{"compound": "α-sodium disilicate", "method": "HSE06 hybrid DFT", "theoretical minimum direct band gap [eV]": 6.40, "ρ [g cm⁻³]": 2.48, "formation energy with respect to competing phases [meV atom⁻¹]": -16, "expt.": "density 2.48 g/cm³ (α, high-temperature orthorhombic)"}
{"compound": "α-beryllium iodide", "method": "r²SCAN+rVV10", "mean Be on-site force constant [N/m]": 92, "mean I on-site force constant [N/m]": 74}
{"compound": "copper mercury indium sulfide CuHg2InS4", "space_group": "Pmn21", "method": "r2SCAN meta-GGA", "remark": "without LO-TO splitting", "highest Γ-point phonon frequency [cm^-1]": 315}
{"compound": "chalcopyrite copper gallium telluride", "method": "r²SCAN+rVV10", "rms displacement of Cu along c at 298 K [angstrom]": 0.123, "root mean square atomic displacement (Cu, ⊥ c, 298 K) [angstrom]": 0.124, "rms displacement of Ga along c at 298 K [angstrom]": 0.106, "root mean square atomic displacement (Ga, ⊥ c, 298 K) [angstrom]": 0.108, "rms displacement of Te along c at 298 K [angstrom]": 0.100, "root mean square atomic displacement (Te, ⊥ c, 298 K) [angstrom]": 0.100}
{"compound": "TiP2S6", "space_group": "R3", "method": "r²SCAN+rVV10 and r²SCAN", "stiffness coefficient c11 [GPa]": 78.3, "stiffness coefficient c12 [GPa]": 22.0, "stiffness coefficient c13 [GPa]": 2.1, "stiffness coefficient c33 [GPa]": 30.1, "stiffness coefficient c44 [GPa]": 7.7, "stiffness coefficient c14 [GPa]": -0.4}
{"compound": "C8H18N2O9", "space_group": "P2/c", "method": "r²SCAN+SOC", "spin splitting ΔEVB [meV]": 0.00, "valence-band spin-splitting constant [eV Å]": 0.00, "conduction-electron spin splitting [meV]": 0.00, "conduction-band spin-splitting constant α [eV Å]": 0.00}
{"compound": "YSi3N5", "space_group": "P212121", "system": "N monovacancy, under growth conditions most conducive to the defect, on the 4a site at (0.18, 0.7, 0.7)", "method": "r²SCAN with HSE06 band edges", "remark": "further charges may be stable", "formation energy at the VBM for charge state -3 [eV]": 15.67}
{"compound": "BaLa8CoSi6O26", "space_group": "P1", "method": "r²SCAN+U", "ΔE_hull [meV atom⁻¹]": 9, "ρ [g cm⁻³]": 5.41}
{"compound": "BeHgZn3Se5", "space_group": "Imm2", "method": "DFT (PBEsol)", "transverse elastic wave velocity in the polycrystal [km/s]": 2.145, "Debye temperature (elastic) [K]": 253.4}
{"compound": "glassy Ta–Si–Nb–O (15.6 at.% Ta, 9.9 at.% Si, 4.5 at.% Nb and 70 at.% O)", "method": "r²SCAN+rVV10", "remark": "a learned potential made the glass; this method failed its lab check; its conductivities tend to be low", "vibrational thermal conductivity at 100 K in the Allen–Feldman model [W/m·K]": 0.339, "vibrational thermal conductivity at 150 K in the Allen–Feldman model [W/m·K]": 0.449, "vibrational thermal conductivity at 200 K in the Allen–Feldman model [W/m·K]": 0.527, "vibrational thermal conductivity at 250 K in the Allen–Feldman model [W/m·K]": 0.585, "vibrational thermal conductivity at 400 K in the Allen–Feldman model [W/m·K]": 0.692, "vibrational thermal conductivity at 500 K in the Allen–Feldman model [W/m·K]": 0.731}
{"compound": "rhodium vanadium telluride RhV3Te8", "space_group": "C2/m", "method": "r²SCAN+rVV10", "nearest atom-pair distance across the interlayer gap [angstrom]": 3.87}
{"compound": "CrAu5 intermetallic", "space_group": "Amm2", "method": "r2SCAN meta-GGA", "chromium 3d density of states at the Fermi energy per eV per chromium atom": 0.35, "gold 5d density of states at the Fermi energy per eV per gold atom": 0.072}
{"compound": "Hf4Ir2Cu3 intermetallic", "space_group": "P-3m1", "method": "r2SCAN meta-GGA", "average partial charge on hafnium by Bader partitioning [e]": 1.57, "average partial charge on iridium by Bader partitioning [e]": -2.27, "average partial charge on copper by Bader partitioning [e]": -0.58}
{"compound": "C8H12", "space_group": "C2/c", "system": "2 GPa", "method": "TASK", "effective mass of electrons [m₀]": 1.25}
{"compound": "CaPt4Bi12 intermetallic", "space_group": "Im-3", "method": "r²SCAN+rVV10", "EFG Vzz (Ca) [×10²¹ V/m²]": 0.00, "EFG Vzz (Bi) [×10²¹ V/m²]": -10.5, "EFG asymmetry parameter η at the Bi site": 0.73, "absolute value of the nuclear quadrupole coupling constant of bismuth [MHz]": 107, "highest pure quadrupole resonance frequency of bismuth [MHz]": 17.1}
{"compound": "lanthanum cerium promethium nitride LaCe3Pm2N6", "space_group": "C2/m", "method": "r2SCAN meta-GGA", "cell volume per atom [A^3/atom]": 16.7}